When SrThTa2O8 (C2) is calculated with DFT-r2SCAN, the unit cell volume is 325.0 Å³ and the number of atoms in the cell is 24.
We ran DFT-PBEsol on HfZrGe₂O₈ (Cm) and found that its volume of the conventional unit cell is 294.2 Å³, its number of atoms in the cell is 24 and its volume per atom is 12.26 Å³.
We ran PET-MAD-S 1.6 (machine-learned potential) on β-PtAl and found that its unit cell volume (Z = 1) is 29.05 Å³.
We ran DFT-r2SCAN on PdIn₂ (Fm-3m) and found that its unit cell volume is 262.5 Å³ and its number of atoms in the cell is 12.
When KCuZrS₃ (Cmcm) is calculated with DFT-r2SCAN, the volume of the conventional unit cell (24 atoms) is 518.9 Å³.
When Ba₂Fe₄Cr₂O₁₁ (C2) is calculated with r2SCAN+U, the conventional cell volume (Z = 4) is 1073 Å³.
We ran MACE-MPA-0 (machine-learned potential) on AgO (P4₂/mmc) and found that its unit cell volume (4 atoms) is 59.74 Å³.
When Sr₁₆AuZr₇O₃₂ (P-1) is calculated with r2SCAN0, the conventional cell volume (Z = 1) is 848.4 Å³ and the volume per atom is 15.15 Å³.